hexagonal La₃BeInS₇ (P6₃, #173), 600 K; DFT (r2SCAN); force from third-order IFCs as % of that from second-order IFCs at classical thermal displacements 26; Γ_4ph as a percentage of Γ_total for heat-carrying phonons 9; percentage of κ_lat carried by phonon coherences 29
chalcopyrite CuGaS2 (I-42d), at 300 K; DFT (r2SCAN); force from third-order IFCs as % of that from second-order IFCs at classical thermal displacements 21; Γ_4ph as a percentage of Γ_total for heat-carrying phonons 13; percentage of κ_lat carried by phonon coherences 2
tetragonal Cu₂MgSnTe₄ (I-4, #82), 300 K; r2SCAN+rVV10; force from third-order IFCs as % of that from second-order IFCs at classical thermal displacements 22; Γ_4ph as a percentage of Γ_total for heat-carrying phonons 19; percentage of κ_lat carried by phonon coherences 1
tetragonal MgCoGaO₄ (P4₁22, #91), 600 K; r2SCAN+U; force from third-order IFCs as % of that from second-order IFCs at classical thermal displacements 20; Γ_4ph as a percentage of Γ_total for heat-carrying phonons 5; percentage of κ_lat carried by phonon coherences 4
orthorhombic KLiThSe₃ (Cmcm, #63), 300 K; r2SCAN+rVV10; force from third-order IFCs as % of that from second-order IFCs at classical thermal displacements 22; Γ_4ph as a percentage of Γ_total for heat-carrying phonons 16; percentage of κ_lat carried by phonon coherences 6
cubic Ni₂Sc₂O₇ (Fd-3m, #227), 600 K; r2SCAN+U; force from third-order IFCs as % of that from second-order IFCs at classical thermal displacements 17; Γ_4ph as a percentage of Γ_total for heat-carrying phonons 13; percentage of κ_lat carried by phonon coherences 18
CaGa2As2 (P63/mmc), at 600 K; DFT (r2SCAN); force from third-order IFCs as % of that from second-order IFCs at classical thermal displacements 26; Γ_4ph as a percentage of Γ_total for heat-carrying phonons 12; percentage of κ_lat carried by phonon coherences 7
TiS (P-6m2), at 300 K; DFT (r2SCAN); force from third-order IFCs as % of that from second-order IFCs at classical thermal displacements 14; Γ_4ph as a percentage of Γ_total for heat-carrying phonons 7; percentage of κ_lat carried by phonon coherences 0.00
monoclinic Cu₂Ga₂Se₃S (C2, #5), 300 K; DFT (r2SCAN); force from third-order IFCs as % of that from second-order IFCs at classical thermal displacements 21; Γ_4ph as a percentage of Γ_total for heat-carrying phonons 13; percentage of κ_lat carried by phonon coherences 1
monoclinic Co₂(TeO₃)Cl₂ (P2₁/m, #11), 300 K; r2SCAN+U+rVV10; force from third-order IFCs as % of that from second-order IFCs at classical thermal displacements 17; Γ_4ph as a percentage of Γ_total for heat-carrying phonons 11; percentage of κ_lat carried by phonon coherences 9
tetragonal lithium zinc thiophosphate (I-4, #82), 600 K; DFT (r2SCAN); force from third-order IFCs as % of that from second-order IFCs at classical thermal displacements 25; Γ_4ph as a percentage of Γ_total for heat-carrying phonons 25; percentage of κ_lat carried by phonon coherences 8
orthorhombic ZnScAlO₄ (Imma, #74), 300 K; DFT (r2SCAN); force from third-order IFCs as % of that from second-order IFCs at classical thermal displacements 14; Γ_4ph as a percentage of Γ_total for heat-carrying phonons 4; percentage of κ_lat carried by phonon coherences 3
Ag2ZnSnTe2S2 (Fmm2), at 300 K; r2SCAN+rVV10; force from third-order IFCs as % of that from second-order IFCs at classical thermal displacements 24; Γ_4ph as a percentage of Γ_total for heat-carrying phonons 31; percentage of κ_lat carried by phonon coherences 10
tetragonal FeOsO₄ (I4₁md, #109), 600 K; r2SCAN+U; force from third-order IFCs as % of that from second-order IFCs at classical thermal displacements 21; Γ_4ph as a percentage of Γ_total for heat-carrying phonons 8; percentage of κ_lat carried by phonon coherences 6
monoclinic bismuth metaphosphate (P2₁/c, #14), 600 K; DFT (r2SCAN); force from third-order IFCs as % of that from second-order IFCs at classical thermal displacements 18
orthorhombic BaHo₂O₄ (Pnma, #62), 600 K; DFT (r2SCAN); force from third-order IFCs as % of that from second-order IFCs at classical thermal displacements 22; Γ_4ph as a percentage of Γ_total for heat-carrying phonons 9; percentage of κ_lat carried by phonon coherences 17
CuScTe2 (C2/m), at 300 K; r2SCAN+rVV10; force from third-order IFCs as % of that from second-order IFCs at classical thermal displacements 23; Γ_4ph as a percentage of Γ_total for heat-carrying phonons 20; percentage of κ_lat carried by phonon coherences 6
ordered inverse spinel manganese orthotitanate, 600 K; r2SCAN+U; force from third-order IFCs as % of that from second-order IFCs at classical thermal displacements 24; Γ_4ph as a percentage of Γ_total for heat-carrying phonons 11; percentage of κ_lat carried by phonon coherences 25
triclinic SrBiO(AsO₄) (P-1, #2), 300 K; DFT (r2SCAN); force from third-order IFCs as % of that from second-order IFCs at classical thermal displacements 16; Γ_4ph as a percentage of Γ_total for heat-carrying phonons 8; percentage of κ_lat carried by phonon coherences 8
monoclinic calcium aluminum pentahydride (P2₁/c, #14), 600 K; DFT (r2SCAN); force from third-order IFCs as % of that from second-order IFCs at classical thermal displacements 26; Γ_4ph as a percentage of Γ_total for heat-carrying phonons 15; percentage of κ_lat carried by phonon coherences 30
triclinic NbS₂F₂ (P-1, #2), 600 K; r2SCAN+rVV10; force from third-order IFCs as % of that from second-order IFCs at classical thermal displacements 22; Γ_4ph as a percentage of Γ_total for heat-carrying phonons 10; percentage of κ_lat carried by phonon coherences 4
MgB2O4 (Pbcn), at 600 K; DFT (r2SCAN); force from third-order IFCs as % of that from second-order IFCs at classical thermal displacements 18; Γ_4ph as a percentage of Γ_total for heat-carrying phonons 19; percentage of κ_lat carried by phonon coherences 20
orthorhombic LuCuS₂ (Pnma, #62), 300 K; DFT (r2SCAN); force from third-order IFCs as % of that from second-order IFCs at classical thermal displacements 22; Γ_4ph as a percentage of Γ_total for heat-carrying phonons 19; percentage of κ_lat carried by phonon coherences 9
orthorhombic copper cobaltite (Imma, #74), 300 K; r2SCAN+U; force from third-order IFCs as % of that from second-order IFCs at classical thermal displacements 16; Γ_4ph as a percentage of Γ_total for heat-carrying phonons 3; percentage of κ_lat carried by phonon coherences 1